First-principles data

When LaAlSi (space group P-6m2) (on the lattice of SrAlSi) is calculated with DFT (PBE) (remark: doubtful), the electronic density of states near the Fermi level (within about 0.2 eV) is 0.319 states/eV per atom. When MoO3 (space group Pm, no. 6) is calculated with r2SCAN+rVV10, the density is 4.43 g/cm³, the formation energy ΔE_cp relative to the most competing phases is 47 meV/atom and the atomization energy per atom is 5.68 eV per atom. Experiment gives MoO3 (Pnma) a density of 4.696 g/cm³ (299 K). Experiment gives MoO3 (orthorhombic, Pnma) a cohesive energy of 5.535 eV per atom (atomization energy at 0 K).